Simulation summary

## orthorhombic BeAlB4 (beryllium aluminum boride) (space group Cmmm)
PBE results
volume of the unit cell: 193.0 Å³
number of formula units Z: 4

## hexagonal Ti4AlN3 (titanium aluminum nitride) (space group P63/mmc)
PBEsol results
volume of the unit cell: 176.9 Å³
number of atoms in the cell: 16
volume per atom: 11.05 Å³

## Ga6Al2Se5S3 (space group P3m1)
PET-MAD-S 1.6+D3(BJ) (machine-learned potential) results
volume of the unit cell: 372.2 Å³
number of formula units Z: 1
volume per atom: 23.26 Å³

## tetragonal Ag2BeSiSe4 (space group I-4)
revTPSS results
volume of the unit cell (Z = 2): 355.0 Å³
volume per atom: 22.19 Å³

## wurtzite BeSe
LDA results
volume of the unit cell (4 atoms): 65.91 Å³

## hexagonal Cr4ZnGeC2 (space group P-6m2)
PBEsol results
volume of the unit cell (8 atoms): 86.16 Å³

## trigonal TiNbSe4 (titanium niobium selenide) (space group P-3m1)
optB86b-vdW results
volume of the unit cell (6 atoms): 129.2 Å³

## rhombohedral Ga2Se2Te (space group R-3m)
r²SCAN+D3(BJ) results
volume of the unit cell (hexagonal axes, Z = 3): 352.5 Å³